orthorhombic Ag2Ca5Si2 (space group Cmce) was studied in r2SCAN, where its plasma energy equals 1.85 eV, its square root of the mean-square Fermi velocity equals 2.50 ×10⁵ m/s, its resistivity–mean free path product (ρλ) equals 39.8 ×10⁻¹⁶ Ω m², its smallest principal plasma frequency equals 1.75 eV, its highest plasma frequency ωp in any direction equals 1.91 eV and its ρ0λ along the best axis equals 37.2 ×10⁻¹⁶ Ω m².